First-principles data

CsKS (space group R-3m) / r2SCAN / mean electron mass 0.37 electron masses
Y2MnTe4 (space group Fd-3m) / r2SCAN+rVV10 / mean electron mass 0.40 electron masses
Mn(NH3)2I2 (space group C2/m) / r2SCAN+U+rVV10 / mean electron mass 1.60 electron masses
HgN2Br2 (space group C2/m) / r2SCAN+rVV10 / mean electron mass 1.40 electron masses
BiSbTe3 (space group R3m) / r2SCAN+rVV10 / mean electron mass 0.18 electron masses
C19H12BrN (space group P-1) / r2SCAN+rVV10 / mean electron mass 4.80 electron masses
tetragonal Mg2TiO4 / r2SCAN / mean electron mass 5.40 electron masses
Ag2LiRhH6 (space group P-3m1) / LDA / mean electron mass 0.47 electron masses
Na3Ba3As2P (space group P-62m) / r2SCAN+rVV10 / mean electron mass 0.40 electron masses
MnVF6 (space group P-1) / r2SCAN+U / mean electron mass 6.70 electron masses
PbCeV2O8 (space group I-4m2) / r2SCAN / mean electron mass 31.00 electron masses
CsTl3Br4 (space group Cmmm) / r2SCAN+rVV10 / mean electron mass 0.41 electron masses
Cd2SnO4 (space group C2/m) / SCAN+rVV10 / mean electron mass 0.19 electron masses [expt.: Cd2SnO4 (phase not stated): electron mass 0.11 m_e (film, 4.7e+19 carriers per cm³, degenerate n-type, varies with carrier density)]
C16H14CdN6 (space group P21/c) / r2SCAN+rVV10 / mean electron mass 7.30 electron masses
SrSnO3 (space group Imma), [010] axis strained uniaxially by +3.6% / r2SCAN / mean electron mass 0.33 electron masses
CsVBr3 (space group P6_3/mmc) / r2SCAN+U+rVV10 / mean electron mass 4.40 electron masses
RbCuMgS2 (space group Cmme) / r2SCAN+rVV10 / mean electron mass 0.45 electron masses
ordered Al0.5Ga0.5P0.375As0.5Sb0.125 (space group Pm) / PBEsol+D3 / mean electron mass 0.15 electron masses
C28H24N2O4S4 (space group P-1), at 1.5 GPa / PBEsol+D3(BJ) / mean electron mass 1.85 electron masses
Na2Zn2O3 (space group P4_32_12) / r2SCAN / mean electron mass 0.31 electron masses
Ca2Ru2O7 (space group Ima2) / r2SCAN / mean electron mass 1.40 electron masses
ordered In0.2Ga0.8Sb0.4P0.6 (space group Cm) / HSEsol (remark: doubtful) / mean electron mass 0.11 electron masses
catamarcaite Cu6GeWS8 / r2SCAN / mean electron mass 0.55 electron masses
SnBi4S7 (space group Cm), [100] axis strained uniaxially by -1.5% / WC / mean electron mass 0.25 electron masses